DFT results

Crystal	Symmetry	System	Functional	Remark	Result
MgRu<sub>4</sub>Si<sub>3</sub>	Im-3m, cubic	-	r2SCAN	-	enthalpy of formation -0.6 eV per atom
Ca<sub>2</sub>CoPdN	P4/mmm, tetragonal	-	r2SCAN	-	net spin moment 0.0 Bohr magnetons per atom
LiSr<sub>4</sub>BiTe<sub>3</sub>	P-3m1, trigonal	(10-13)-oriented surface	r2SCAN+rVV10	may be polar	surface energy 0.6 J/m2
KSrNb<sub>2</sub>O<sub>6</sub>	Cmmm, orthorhombic	-	HSEsol	-	DOS within ~0.4 eV of E<sub>F</sub> 0.153 states/eV per atom
K<sub>3</sub>PuO<sub>4</sub>(OH)<sub>2</sub>·2H<sub>2</sub>O	P2<sub>1</sub>/c, monoclinic	-	r2SCAN	-	F<sub>vib</sub> including zero-point energy at 50 K 140 meV atom⁻¹; F<sub>vib</sub> including zero-point energy at 100 K 138 meV atom⁻¹; F<sub>vib</sub> including zero-point energy at 200 K 127 meV atom⁻¹; F<sub>vib</sub> including zero-point energy at 298 K 111 meV atom⁻¹; F<sub>vib</sub> including zero-point energy at 600 K 29 meV atom⁻¹; F<sub>vib</sub> including zero-point energy at 1000 K -126 meV atom⁻¹
Ba<sub>3</sub>SrO<sub>3</sub>	R3m, rhombohedral	-	MACE-MPA-0+D3(BJ) (machine-learned potential)	-	enthalpy of formation -2.2 eV per atom
perovskite YScO<sub>3</sub>(100) on SiC(110) (F-43m)	-	-	r2SCAN+rVV10 with HSE06 band edges	-	E<sub>v</sub>(YScO<sub>3</sub>) - E<sub>v</sub>(SiC) -2.86 eV; E<sub>c</sub>(YScO<sub>3</sub>) - E<sub>c</sub>(SiC) 1.22 eV
Mg<sub>5</sub>SSe<sub>4</sub>	I4/mmm, tetragonal	+1.5% biaxial strain in the (001) plane	BLYP	-	theoretical VBM–CBM gap 1.8 eV
K<sub>2</sub>BaCd<sub>2</sub>Se<sub>4</sub>	C2/m, monoclinic	-	PBEsol	-	D<sub>calc</sub> 4.367 g/cm^3; nearest-neighbor distance averaged over all atoms 2.863 angstrom; a 17.07 angstrom; unit-cell edge length b 4.371 angstrom; cell length c 8.526 angstrom; cell angle beta (conventional cell) 115.3 degrees
K<sub>6</sub>Na<sub>3</sub>AlSb<sub>4</sub>	P6<sub>3</sub>/mmc, hexagonal	(10-12)-oriented surface	r2SCAN+rVV10	-	surface energy 0.4 J/m2
Nb2PdS6	C2/m	-	r2SCAN+rVV10	-	D<sub>calc</sub> 4.60 g/cm^3; formation energy ΔE<sub>cp</sub> relative to the most competing phases -11 meV atom⁻¹; cohesive energy E<sub>c</sub> 5.02 eV per atom; DOS at E<sub>F</sub> 0.14 per eV per atom
C9H14O3	P-1	-	r2SCAN+rVV10 shifted to the HSE06 gap	-	energy at which direct absorption first reaches 1 per micrometre 4.74 eV; theoretical optical absorption onset relative to E<sub>g</sub> 0.23 eV; energy at which direct absorption first reaches 10 per micrometre 5.27 eV; absorption coefficient at 589 nm from direct transitions 0.00 per μm; η<sub>max</sub> of an ideal 0.5 μm thick solar cell (direct transitions only) 0.0 %
MoPt2-type VPt2	Immm	-	PBE0	in its own antiferromagnetic order	net spin moment 0.0 Bohr magnetons per atom
Cs2NiAs2	Cmcm	-	HSE06	-	theoretical smallest direct gap 1.76 eV; theoretical SOC-corrected band gap 1.52 eV
Sr<sub>2</sub>InBi<sub>2</sub>	Cmc2<sub>1</sub>, orthorhombic	-	r2SCAN+rVV10	metallic, and in good metals electrons carry most of the heat	K/μ 1.84; longitudinal sound velocity 2.73 km s⁻¹; transverse acoustic velocity 1.53 km s⁻¹; Debye sound velocity v<sub>D</sub> 1.71 km s⁻¹; Debye temp. 155 K; minimal lattice thermal conductivity (k<sub>min</sub>) 0.30 W/m-K
MgZnSe<sub>2</sub>	I-42d, tetragonal	Zn-on-Se antisite (ZnSe)	HSE06	-	(+4/+2) thermodynamic transition level above the valence band edge 0.28 eV; (+4/+2) thermodynamic transition level below the conduction band edge 2.78 eV; (+2/+1) thermodynamic transition level above the valence band edge 1.74 eV; (+2/+1) thermodynamic transition level below the conduction band edge 1.32 eV; (+1/0) thermodynamic transition level above the valence band edge 1.82 eV; donor ionization energy (+1/0) 1.24 eV
Sr<sub>2</sub>Bi<sub>2</sub>Se<sub>5</sub>	P-3m1, trigonal	-	vdW-DF-cx	-	net spin moment 0.0 Bohr magnetons per atom
Rb<sub>2</sub>Tl<sub>2</sub>Se<sub>3</sub>	C2/m, monoclinic	-	r2SCAN+rVV10	-	theoretical smallest direct gap 0.77 eV; theoretical SOC-corrected band gap 0.45 eV
C<sub>12</sub>H<sub>7</sub>NO<sub>3</sub>	P-1, triclinic	-	r2SCAN + SOC	-	r2SCAN band gap with spin-orbit coupling 2.14 eV
Li5Mn3O8	P1	-	r2SCAN+U	-	Weiss constant θ 44 K
BiSc<sub>2</sub>NbO<sub>8</sub>	Cmmm, orthorhombic	-	r2SCAN	-	single-crystal elastic constant C44 74.8 GPa; single-crystal elastic constant C55 105 GPa; single-crystal elastic constant C66 35.6 GPa
Mn<sub>2</sub>NiRh<sub>9</sub>	P4/mmm, tetragonal	-	r2SCAN + SOC	-	m<sub>orb</sub>(Ni) for M ∥ c 0.053 μ_B; Ni orbital moment for magnetization along the a axis 0.053 μ_B
KTl2CuCl5	I4cm	-	r2SCAN+U+rVV10	-	potassium electric field gradient (V<sub>zz</sub>) 0.25 ×10²¹ V/m²; K quadrupolar asymmetry parameter η<sub>Q</sub> 0.01; abs(C<sub>Q</sub>) for K 0.364 MHz; frequency of the uppermost K NQR line 0.182 MHz; thallium electric field gradient (V<sub>zz</sub>) -9.91 ×10²¹ V/m²; Tl quadrupolar asymmetry parameter η<sub>Q</sub> 0.49
NaAcOCl<sub>2</sub>	P4/nmm, tetragonal	-	r2SCAN	-	average electron effective mass 0.72 m₀